sodium yttrium scandium selenide (Na4YSc3Se8) (R-3m) was studied in DFT-r2SCAN, where its splitting of the top two valence bands equals 0.00 eV.

ThAl4C4 (I4/m) was studied in DFT-r2SCAN, where its theoretical density equals 5.72 g cm⁻³, its energy relative to competing phases equals -28 meV per atom and its cohesion energy equals 5.97 eV/atom.

C18H28FeN14O2Se2 (P-1) was studied in r2SCAN+rVV10, where its ratio of bulk to shear moduli (K/G) equals 2.34, its longitudinal sound velocity equals 3.89 km s⁻¹, its transverse sound velocity equals 2.03 km s⁻¹, its average elastic wave velocity v_m equals 2.27 km s⁻¹, its θ_Debye equals 319 K and its amorphous limit of the lattice thermal conductivity equals 0.98 W/m-K.

a film of cubic LaMg2(110) on tetragonal PbTiO3(210) was studied in r2SCAN+rVV10 (remark: this method failed a lab check: work of separation), where its ideal work of separation equals 2.80 J/m².

Within DFT-PBEsol, an intermetallic FeRhAl2(102) slab (P4/mmm) is found to have an E_vac − E_F of 4.80 eV.

Within r2SCAN+rVV10, a film of B2 NdCd(110) on orthorhombic GdScO3(100) is found to have a minimum atom–atom distance between film and substrate of 2.27 Å and an interface dipole potential of 0.64 eV.

AgKO3SZn3 (Cm) was studied in DFT-r2SCAN, where its volume equals 16.2 Å³/atom.

Within r2SCAN+rVV10, C14H14CoN8O2 (P21/c) is found to have a bulk modulus B_0 of 16 GPa.